First-principles data

DFT-PBEsol predicts that Ag substituting for Cu (site 3 of 5) in Pt7Cu5 (P4mm) (5% Ag) (remark: doubtful) has a DOS near EF (about ±0.4 eV) of 1.054 states/eV per atom.